Computed values

At the r2SCAN+U level, Ba2CoO4 (Pnma, orthorhombic) shows an a-axis hole effective mass of 12 mₑ, a mh* along c of 13 mₑ and a hole mass along the b-axis of 21 mₑ.

At the r2SCAN + spin-orbit coupling level, DyCuSn (P6_3/mmc, hexagonal) (remark: The undoped crystal's own electrons and holes change the coefficient by 10 μV/K or more up to 10²¹ per cm³ at 300 K, up to 10²¹ at 600 K and up to 10²¹ at 900 K, and the second set's often at heavier doping and lower temperature too. Those values, of which some even have their sign reversed, hang on the overlap, and on giving electrons and holes the same relaxation time. r2SCAN can close a real gap. In the DFT code and without spin-orbit coupling, HSE06 gives these bands no gap) shows a thermoelectric power of the undoped crystal parallel to the a axis at 300 K of -5 μV K⁻¹, a thermoelectric power of the undoped crystal parallel to the a axis at 600 K of -11 μV K⁻¹, a thermoelectric power of the undoped crystal parallel to the a axis at 900 K of -15 μV K⁻¹, an intrinsic c-axis thermopower at 300 K of 7 μV K⁻¹, an intrinsic c-axis thermopower at 600 K of 12 μV K⁻¹ and an intrinsic c-axis thermopower at 900 K of 11 μV K⁻¹.

At the r2SCAN with HSE06 band edges level, Hf on Dy's site in DyPS4 (I41/acd) (site 8a at 0 0.25 0.38, in the growth that favours it most) (remark: further charges may be stable) shows a charge-state +1 formation energy (EF at the VB maximum) of -0.47 eV and a charge-state -1 formation energy (EF at the VB maximum) of 4.27 eV.

At the BEEF-vdW level, a neutral La vacancy (14-fold site) in La5GeSi2 (Fmmm) (32-atom cell) shows a mean density of states in a window of roughly ±0.4 eV centred on EF of 1.002 states/eV per atom.